Crystal; Symmetry; Theory; Result
cubic PbTiO₃; No. 221; PBEsol; unit cell volume (Z = 1) 60.15 Å³
CdSiN2; I-42d; vdW-DF3-opt1; "volume of the unit cell 189.7 Å³; number of formula units Z 4; volume per atom 11.86 Å³"
trigonal CdHgBeTe₃; No. 156; SevenNet-l3i5+D3(BJ) (machine-learned potential); "conventional cell volume 183.0 Å³; number of formula units Z 1"
monoclinic Sb₂S₃; No. 12; rev-vdW-DF2; "unit cell volume 493.2 Å³; number of atoms in the cell 20"